First-principles data

AlAs2Ga3Sb2 [Pm]
functional: DFT-PBEsol
formation energy: -0.22 eV atom⁻¹